Compound & Space group & Theory & Result \\
\hline
Ag$_{8}$Al$_{4}$Zn & C2/m, no. 12 & r²SCAN & energy above the convex hull 29 meV atom⁻¹; cohesion energy 3.01 eV/atom; total DOS at the Fermi energy 0.26 per eV per atom; γ$_{band}$ 7.9 mJ/(mol K²); ρ 8.13 g/cm3 \\
IrSc$_{3}$ & Pnma, no. 62 & r²SCAN & energy above the convex hull 36 meV atom⁻¹; cohesion energy 5.47 eV/atom; total DOS at the Fermi energy 0.59 per eV per atom; γ$_{band}$ 5.60 mJ/(mol K²); ρ 6.35 g/cm3; heat of formation with spin-orbit effects included -0.664 eV/atom \\
Sc5Pd2Pt & I4/mcm & r²SCAN & energy above the convex hull 65 meV atom⁻¹; cohesion energy 5.06 eV/atom; total DOS at the Fermi energy 1.03 per eV per atom; γ$_{band}$ 19.36 mJ/(mol K²); ρ 6.57 g/cm3; heat of formation with spin-orbit effects included -0.803 eV/atom \\
AsCuNU & P4/nmm, no. 129 & r²SCAN & energy above the convex hull 0.0 meV atom⁻¹; cohesion energy 5.33 eV/atom; total DOS at the Fermi energy 0.39 per eV per atom; γ$_{band}$ 3.72 mJ/(mol K²); ρ 10.55 g/cm3; heat of formation with spin-orbit effects included -1.108 eV/atom \\